First-principles data

At the PBEsol+U level, Cs2UCl6 in P-3m1 shows a unit-cell volume of 290.2 Å³ and a number of formula units Z of 1. At the r2SCAN level, ScNb2Pt6Ni3 in C2/m shows a unit-cell volume of 350.8 Å³ and a number of formula units Z of 2.